{"compound": "Th2FeB10", "space_group": "Pbam", "method": "DFT-r2SCAN", "cell volume V (Z = 2) [Å³]": 264.2, "volume per atom [Å³]": 10.16}
{"compound": "B2 CaPd", "method": "DFT-PBEsol", "unit cell volume [Å³]": 41.68, "number of formula units Z": 1}
{"compound": "orthorhombic Pb5Sn3S8", "space_group": "Pmm2, No. 25", "method": "DFT-PBEsol", "unit-cell volume (16 atoms) [Å³]": 396.8}
{"compound": "tetragonal CSi3", "space_group": "P-4m2, No. 115", "method": "GFN1-xTB (tight binding)", "cell volume V [Å³]": 64.15, "number of atoms in the cell": 4}
{"compound": "hexagonal GaSc3N4", "space_group": "P-6m2, No. 187", "method": "vdW-DF-cx", "unit-cell volume [Å³]": 102.8, "number of formula units Z": 1, "volume per atom [Å³]": 12.85}
{"compound": "orthorhombic Ti2ZrMoSi4", "space_group": "Pmm2, No. 25", "method": "DFT (LDA)", "unit-cell volume [Å³]": 120.0, "number of atoms in the cell": 8}
{"compound": "ZrNb2N3", "space_group": "I4/mmm", "method": "DFT-PBE", "unit cell volume [Å³]": 135.4, "number of formula units Z": 2, "volume per atom [Å³]": 11.28}
{"compound": "Ga2CO", "space_group": "I-42d", "method": "DFT-PBEsol", "unit-cell volume (16 atoms) [Å³]": 194.2, "volume per atom [Å³]": 12.14}
{"compound": "triclinic C12H18N4O6U", "space_group": "P-1, No. 2", "method": "r2SCAN+rVV10", "conventional cell volume (Z = 1) [Å³]": 387.0}
{"compound": "trigonal SnSi2C3", "space_group": "P3m1, No. 156", "method": "DFT-PBEsol", "conventional cell volume (6 atoms) [Å³]": 72.90}
{"compound": "MgAl2Te4", "space_group": "R-3m", "method": "rev-vdW-DF2", "unit cell volume (hexagonal axes) [Å³]": 654.9, "number of formula units Z": 3}
{"compound": "orthorhombic Rb3NbPo2Se2", "space_group": "Fmm2, No. 42", "method": "r2SCAN+rVV10", "cell volume (Z = 4) [Å³]": 1286}